Simulation summary

r2SCAN meta-GGA run on RbNaTeBr4Cl2 (C2) finished: conventional cell volume (18 atoms) = 665.6 Å³
r2SCAN meta-GGA run on L12 YAl3 (Pm-3m) finished: conventional cell volume (Z = 1) = 76.53 Å³
SevenNet-l3i5 (machine-learned potential) run on Cu2Co (P-3m1) finished: conventional cell volume = 69.31 Å³, number of atoms in the cell = 6, volume per atom = 11.55 Å³
PBE+U run on AgMnF3 (R-3) finished: conventional cell volume (hexagonal axes) = 465.6 Å³, number of formula units Z = 6, volume per atom = 15.52 Å³